[r²SCAN+rVV10] FeCoPd4Ni5 [Cm, No. 8]: magnetic moment per atom = 0.92 μ_B/atom
[PBEsol] Fe3Al2 [Fdd2], -2.4% biaxial strain in the (010) plane, other dimensions held: magnetic moment per atom = 1.12 μ_B/atom
[HISS] double perovskite Sr2CoWO6 [I4/m, No. 87], (100) slab, d_slab = 8.3 Å (remark: not the ground state): magnetic moment per atom = 0.30 μ_B/atom
[r²SCAN] In3Te2S2 [C2/m, No. 12]: magnetic moment per atom = 0.00 μ_B/atom
[r²SCAN] Rh2FeAl [P4/mmm]: magnetic moment per atom = 0.00 μ_B/atom
[r²SCAN+rVV10] AgCuIn2Te2S2 [C2, No. 5]: magnetic moment per atom = 0.00 μ_B/atom
[PBEsol] AlB2-type ThAl2: magnetic moment per atom = 0.00 μ_B/atom
[r²SCAN+rVV10] NiCrF6 [R-3]: magnetic moment per atom = 0.00 μ_B/atom
[r²SCAN+U] BiMgFeO5 [P21/c, No. 14]: magnetic moment per atom = 0.00 μ_B/atom
[r²SCAN+U] Ti2O3 [Cc]: magnetic moment per atom = 0.00 μ_B/atom
[r²SCAN] Sc2Pt3Al9 [C2/c, No. 15]: magnetic moment per atom = 0.07 μ_B/atom
[r²SCAN] NiMnTe3 [R-3]: magnetic moment per atom = 0.00 μ_B/atom